First-principles data

Sr2Ag in C2/m by r²SCAN → phonon-limited resistivity at 300 K along the best direction in r2SCAN, with any correction for spin-orbit coupling 18.70 μΩ cm
osbornite (TiN) by r²SCAN → phonon-limited resistivity at 300 K along the best direction in r2SCAN, with any correction for spin-orbit coupling 16.48 μΩ cm
Sc3SiSe2 in C2/m, spin-orbit: if heavy by r²SCAN → phonon-limited resistivity at 300 K along the best direction in r2SCAN, with any correction for spin-orbit coupling 18.78 μΩ cm, ratio of the highest to the lowest resistivity by direction in r2SCAN, with any correction for spin-orbit coupling 1.12, phonon-limited resistivity at 77 K by Ziman's formula in r2SCAN, with any correction for spin-orbit coupling 2.24 μΩ cm, rise of the phonon-limited resistivity with temperature at 300 K in r2SCAN, with any correction for spin-orbit coupling 0.385 % per K, Drude lifetime of the electrons at 300 K in r2SCAN, with any correction for spin-orbit coupling 16.9 fs, plasma energy in r2SCAN, with any correction for spin-orbit coupling 3.86 eV